| crystal | symmetry | method | remark | result |
|---|---|---|---|---|
| tetragonal Nb$_{3}$Fe$_{5}$B$_{2}$ | #127 | r2SCAN | - | ρλ product along the least favorable axis 61.2 ×10⁻¹⁶ Ω m²; current spin polarisation P 13 % |
| rhombohedral Ta$_{2}$NbCo$_{9}$ | #166 | r2SCAN | - | Co–Co nearest-neighbor distance 2.43 Å; Ta–Co nearest-neighbor distance 2.55 Å; Nb–Co nearest-neighbor distance 2.57 Å |
| ZnS0.6875Te0.3125/Ge on GaAs(110) | - | HSE06 + spin-orbit coupling | this method failed a lab check: barrier for electrons | barrier height for electrons going from ZnS$_{0.6875}$Te$_{0.3125}$ to Ge -0.0731 eV |
| orthorhombic VRuIr | #63 | r2SCAN | - | partial DOS of V 3d states at E$_{F}$ per eV and V atom 1.25; partial DOS of Ru 4d states at E$_{F}$ per eV and Ru atom 0.89; partial DOS of Ir 5d states at E$_{F}$ per eV and Ir atom 0.50 |
| triclinic Zr$_{3}$MoMn$_{8}$ | #1 | r2SCAN | - | logarithmic volume derivative of the magnetic moment 1.33; bulk modulus (K) 89.0 GPa |
| triclinic C$_{14}$H$_{22}$Cd$_{2}$N$_{6}$O$_{12}$ | #2 | r²SCAN+rVV10 | - | mean atoms-in-molecules (AIM) charge on Cd 1.40 e; mean atoms-in-molecules (AIM) charge on C 0.56 e; mean atoms-in-molecules (AIM) charge on O -0.92 e; mean atoms-in-molecules (AIM) charge on N -0.60 e; mean atoms-in-molecules (AIM) charge on H 0.18 e |
| monoclinic HgZnSe$_{2}$ | #8 | r²SCAN+rVV10 | - | compression modulus 60 GPa |
| rhombohedral RbCeSe$_{2}$ | #166 | r²SCAN+rVV10 | - | Rb-projected ⟨ω$_{ph}$⟩ 79 cm-1; Ce-projected ⟨ω$_{ph}$⟩ 110 cm-1; Se-projected ⟨ω$_{ph}$⟩ 121 cm-1 |